compound, space group, functional, result
Hf2CrO6, "P-1, No. 2", r2SCAN+U, volume of the unit cell 95.49 Å³; number of atoms in the cell 9
Ta3Sn3Al4S20, "P1, No. 1", DFT (r2SCAN), volume of the unit cell (Z = 2) 1371 Å³